DFT results

According to r²SCAN, Ba5Sc6O14 (Cmc21) has a mean Bader charge (Ba) of 1.57 e, a mean Bader charge (Sc) of 1.99 e and a mean Bader charge (O) of -1.41 e.

According to HSE06+SOC, AgIn5Se8 (P-42m) has a undoped Seebeck coefficient (a, 900 K) of -411 μV/K and a undoped Seebeck coefficient (c, 900 K) of -646 μV/K.

According to HSE, Al3AsSb2 (P3m1, no. 156) (-2.4% biaxial strain in the (0001) plane, other dimensions held) has a theoretical band gap of 1.3 eV.

At the r²SCAN level, Cr3GeC (010) (Cmcm, no. 63) (Ge-terminated, with 2 Cr beneath) shows a surface energy of 1.9 J/m2.

According to r²SCAN, BaPt4Al6 (P-6m2, no. 187) has a states at the Fermi level of 0.34 per eV per atom.

At the r²SCAN level, ScTi5Fe4Cu2 (I4/mmm, no. 139) shows an energy of formation of -0.1 eV/atom.

According to r2SCAN+rVV10, AlNbF8 (Amm2) has a volume of 13 Å³/atom.

At the r²SCAN level, PdNi2SnIn6 (Pm) shows a volume of 21 Å³/atom.

At the r2SCAN+rVV10 level, BiAlCl6 (P21/c, no. 14) shows a rms displacement along one axis at 298 K (Bi) of 0.151 Å, a rms displacement along one axis at 298 K (Al) of 0.156 Å and a rms displacement along one axis at 298 K (Cl) of 0.186 Å.

At the r²SCAN level, Pd8PtSb2 (Immm) shows a resistivity times mean free path along worst axis of 19.0 ×10⁻¹⁶ Ω m².

According to HSE, a silicon monovacancy next to a germanium-for-silicon substitution in 4H-SiC (P63mc, no. 186) (remark: Ge_Si–v_Si can rearrange into a lower defect) has a net spin moment (charge -1) of 3 μB and a net spin moment (charge -3) of 1 μB.

According to r2SCAN+D3(BJ)+SOC, MgY2F8 (110) (C2/m, no. 12) (11.0 Å film) has a theoretical smallest direct gap of 7.276 eV.

According to r²SCAN, GdBiO4 (P21/c, no. 14) has a mean on site force constant (Gd) of 197 N/m, a mean on site force constant (Bi) of 432 N/m and a mean on site force constant (O) of 171 N/m.

According to r2SCAN+rVV10, C20H17NO (P-1, no. 2) has a quadrupole coupling size (N) of 4.45 MHz and a highest NQR line (N) of 3.57 MHz.

At the GW (G₀W₀@r2SCAN) level, Sr2Cu3O5 (Cmmm, no. 65) shows a quasiparticle weight at valence top of 0.67 and a quasiparticle weight at conduction bottom of 0.67.

According to r2SCAN shifted to the HSE06 gap, NdSmO2(O2) (Cm, no. 8) (remark: 4f levels left out) has an onset of direct absorption at 1 per μm of 5.60 eV, a theoretical onset above band gap of 0.28 eV, an onset of direct absorption at 10 per μm of 5.81 eV, a direct absorption at 589 nm of 0.00 per μm and an efficiency of an ideal solar cell 0.5 μm thick by direct absorption of 0.0 %.

According to HSE, MgPb7Se8 (C2/m, no. 12) has a theoretical widest gap near the Fermi level of 0.988 eV and a theoretical gap between filled and empty levels of 0.988 eV.

According to r2SCAN+U+rVV10, Tl5CrBr8 (Cmmm, no. 65) has a net moment of 0.0 μB/atom.

At the HSE level, Rb2TaSCl5 (I4mm, no. 107) shows a theoretical least direct gap of 3.29 eV, a theoretical band gap with spin-orbit coupling of 3.25 eV and a theoretical least direct gap with spin-orbit coupling of 3.25 eV.

According to r²SCAN, SrNi2GeAs (102) (I4mm, no. 107) (no spin) has a surface energy of 0.9 J/m2.

According to r2SCAN+rVV10 with HSE06 band edges, CaSb2O6(10-11) covered by Ti2GaC(0001) (remark: this method failed a lab check: a barrier's change between two metals on one substrate) has an electron barrier of 0.628 eV and a hole barrier of 4.18 eV.

According to HSE12s+SOC, PbSi3Ge4 (R3m, no. 160) has a theoretical band gap of 0.0 eV.

According to r2SCAN+U and HSE06, Mn2V3O8 (C2/m, no. 12) has a highest polar longitudinal frequency of 817 cm-1.

At the r²SCAN level, VW (Cmmm) shows a density of states within about 0.2 eV of the Fermi level of 0.910 states/eV per atom, a mean Fermi velocity of 4.944 10⁵ m/s, a shear modulus (Hill average) of 80.15 GPa, a Young's modulus (Hill average) of 217.7 GPa, a Poisson's ratio (Hill average) of 0.358 and a longitudinal speed of sound in a polycrystal of 5.211 km/s.

At the r²SCAN level, La2SbO5F (P21/c, no. 14) shows a field gradient Vzz (Sb) of 6.40 ×10²¹ V/m², a field gradient's asymmetry (Sb) of 0.12, a quadrupole coupling size (Sb) of 84.0 MHz, a highest NQR line (Sb) of 25.1 MHz, a field gradient Vzz (F) of -2.94 ×10²¹ V/m² and a field gradient's asymmetry (F) of 0.82.

According to r²SCAN, Ce3Ir2Cu2Si4 (Immm) has a nearest neighbours (Cu–Si) of 2.35 Å, a nearest neighbours (Ir–Si) of 2.42 Å, a nearest neighbours (Ce–Cu) of 3.13 Å and a nearest neighbours (Ce–Si) of 3.13 Å.

At the r2SCAN+rVV10 level, Ca2Ga2O2Se3 (P-3m1, no. 164) (at 600 K) shows a median speed (heat carriers along the worst direction) of 1.2 km/s and a median lifetime (heat carriers along the worst direction) of 41 ps.

At the r²SCAN level, Y3Pd4Si4 (Immm, no. 71) shows a volume of 18 Å³/atom.

At the GGA-PBEsol level, YAgO2 (P63/mmc) (remark: without LO-TO splitting) shows a top optical phonon of 653 cm-1.

According to r2SCAN shifted to the HSE06 gap, CaTaO2N (Pmc21, no. 26) has a theoretical onset above band gap of 0.27 eV, an onset of direct absorption at 10 per μm of 3.07 eV, a direct absorption at 589 nm of 0.00 per μm and an efficiency of an ideal solar cell 0.5 μm thick by direct absorption of 4.9 %.

According to r²SCAN, CaAgPO4 (Cmcm, no. 63) has an energy above hull of 21 meV/atom, a cohesive energy of 5.21 eV/atom and a density of 4.49 g/cm³.

According to r2SCAN+rVV10, Bi2O2(C4O4) (C2/m, no. 12) has an electron mass (at 16° from the normal to the ab plane) of 1.8 m_e, an electron mass (at 16° from a) of 3.4 m_e and an electron mass (along b) of 3.8 m_e.